DFT results

With r2SCAN+rVV10 with HSE06 band edges, we obtain for P6₃/mmc Re (0001)/Pnma BaCu₂Se₂ (001) (remark: this method failed a lab check: a barrier's change between two metals on one substrate) an n-type Schottky barrier height of 1.14 eV and a p-type Schottky barrier height of 0.547 eV.